Simulation summary

Crystal; Space group; Functional; Result; experimental value
monoclinic BaBiO3; C2/m; r²SCAN; "modulus of rigidity (G) 46.3 GPa; Young modulus 123 GPa; Poisson's coefficient ν 0.33; volumetric mass density 7.90 g/cc; bulk modulus of elasticity 118 GPa; A^U 0.49"; "bulk modulus = 157 GPa (high-pressure X-ray diffraction); BaBiO3 (orthorhombic): density = 7.88 g/cm³"
Pt3Bi4Te2; P31m; r2SCAN+rVV10; "modulus of rigidity (G) 20 GPa; Young modulus 54 GPa"; -